Calculated properties

| crystal | symmetry | functional | result |
|---|---|---|---|
| KGdThTe6 | Imm2 | r²SCAN | conventional cell volume 654.1 Å³; number of atoms in the cell 18 |
| GeOHCl | No. 25 | SevenNet-0 (machine-learned potential) | conventional cell volume (Z = 1) 58.50 Å³ |
| AlSeF | P-1 | HSE06+D3(BJ) | conventional cell volume 109.3 Å³; number of atoms in the cell 6 |
| PdPtTe2 | No. 164 | PET-OMAD-S (machine-learned potential) | conventional cell volume (4 atoms) 85.54 Å³; volume per atom 21.38 Å³ |